Computed values

formula	space group	case	theory	median MFP of heat-carrying phonons [nm]	median group speed of heat-conducting phonon modes [km s⁻¹]	median τ_ph (heat carriers) [ps]
Cd₂SnSiAs₄	I4̄, tetragonal	at 600 K	r2SCAN+rVV10	93	2.1	33
ZrGeTe₄	Cmc2₁, orthorhombic	at 300 K	r2SCAN+rVV10	51	1.6	29